We ran r2SCAN-L on Ho2O3 (P-3m1) (remark: not the ground state) and found that its conventional cell volume is 67.35 Å³, its number of atoms in the cell is 5 and its volume per atom is 13.47 Å³.

When CaPdAlSi2 (I-4m2) is calculated with LAK, the conventional cell volume (10 atoms) is 178.2 Å³.

We ran r2SCAN+D4 on GaBPAs (P3m1) and found that its conventional cell volume is 66.83 Å³ and its number of formula units Z is 1.

We ran PW91 on MgCl2 (P42/mnm) and found that its conventional cell volume is 137.3 Å³, its number of atoms in the cell is 6 and its volume per atom is 22.89 Å³.

When Sc2Fe3Al (R-3m) is calculated with revTPSS, the conventional cell volume (hexagonal axes, Z = 3) is 259.2 Å³ and the volume per atom is 14.40 Å³.

We ran PET-OMAD-S+D3(BJ) (machine-learned potential) on HfW2Se8 (P-3m1) (remark: doubtful: it relaxed to a cell whose proportions differ from the given one's by over 8%) and found that its conventional cell volume (11 atoms) is 286.5 Å³ and its volume per atom is 26.05 Å³.

When Zr8Co2NiPt (P422) is calculated with HSE06, the conventional cell volume (Z = 1) is 224.8 Å³ and the volume per atom is 18.73 Å³.

When BeGa2GeN4 (Pc) is calculated with r2SCAN, the conventional cell volume is 164.0 Å³ and the number of formula units Z is 2.

We ran r2SCAN on ZrCu5Ga (P4/mmm) and found that its conventional cell volume is 101.7 Å³ and its number of formula units Z is 1.

We ran r2SCAN on ScFeSi (Pnma) and found that its conventional cell volume is 184.6 Å³, its number of atoms in the cell is 12 and its volume per atom is 15.38 Å³.

When Gd5Re2C7 (Cmmm) is calculated with PBE+U, the conventional cell volume is 414.4 Å³ and the number of atoms in the cell is 28.

When MnSn2O5 (P-1) is calculated with HSE06, the conventional cell volume is 196.2 Å³ and the number of formula units Z is 2.